First-principles data

When H2PoCl6 (space group C2/c) is calculated with r2SCAN+rVV10, the unit cell volume (36 atoms) is 883.4 Å³. When vacancy-ordered double perovskite Rb2SeBr6 (space group Fm-3m) is calculated with r2SCAN, the unit cell volume (Z = 4) is 1201 Å³. We ran r2SCAN on LaMnGa3 (space group I-4m2) and found that its unit cell volume (10 atoms) is 200.2 Å³. We ran r2SCAN+rVV10 on CuAlSeS (space group Pmc21) and found that its unit cell volume is 157.9 Å³ and its number of formula units Z is 2. We ran PBEsol on Rh4Fe (space group R-3m) and found that its unit cell volume (hexagonal axes) is 197.1 Å³ and its number of formula units Z is 3. We ran r2SCAN on Pb4SeS2Te (space group Cmmm) and found that its unit cell volume (16 atoms) is 472.3 Å³. When Sc3Bi2Te (space group P-3m1) is calculated with HSE06, the unit cell volume is 157.8 Å³ and the number of formula units Z is 1. When RuRhNi2 (space group P3m1) is calculated with PBEsol, the unit cell volume is 48.40 Å³ and the number of formula units Z is 1. We ran rev-vdW-DF2 on GeSnSTe (space group Amm2) and found that its unit cell volume (8 atoms) is 207.4 Å³. When RbAg2PS4 (space group I-42m) is calculated with PBEsol, the unit cell volume is 358.6 Å³ and the number of atoms in the cell is 16. We ran r2SCAN on Sn4B2O11 (space group P2/c) and found that its unit cell volume is 389.3 Å³ and its number of formula units Z is 2. We ran r2SCAN on La2NiPt3In2 (space group P3m1) and found that its unit cell volume (8 atoms) is 174.2 Å³.